{"formula": "Li8Ta2O9", "sg": "P-1", "xc": "r²SCAN", "ωLO,max [1/cm]": 842}
{"formula": "CaP6N12H4", "sg": "Cmce", "xc": "r²SCAN", "ωLO,max [1/cm]": 3418}
{"formula": "SrTaO₂N (strontium tantalum oxynitride)", "sg": "Cc", "xc": "r²SCAN", "ωLO,max [1/cm]": 1017}
{"formula": "Al1 As1 Se3", "sg": "C2/m", "xc": "r²SCAN and r²SCAN+rVV10", "ωLO,max [1/cm]": 407}